r2SCAN+SOC predicts that Zr substituting for Ta (site 1 of 2) in 6R-TaSe2 (space group R3m) (1 in 8) (remark: doubtful: it includes the strain energy of another functional's geometry) has a substitutional energy of -1.69 eV.